Simulation summary

GeSi11 (space group Pmm2); LDA; polycrystalline longitudinal sound velocity 8.203 km s⁻¹; transverse elastic wave velocity in the polycrystal 4.853 km s⁻¹; elastic Debye temperature θ_D 590.2 K
Ag₄YBa (space group F4̄3m, #216); PET-OMAD-S (machine-learned potential); polycrystalline longitudinal sound velocity 3.116 km s⁻¹; transverse elastic wave velocity in the polycrystal 1.328 km s⁻¹; elastic Debye temperature θ_D 158.2 K